Computed values

Q: What does DFT-LDA give for AuCoO₂ in P6₃/mmc, hexagonal (ε_[0001] = -2.25%, uniaxial) (remark: doubtful: the gap is so narrow that the bands may be crossed or inverted)?
A: The computed minimum vertical band gap is 0.669 eV.

Task: estimate the HSEsol result for Hg2ZnSeTe2 in Cm.
Answer: computed minimum vertical band gap 0.327 eV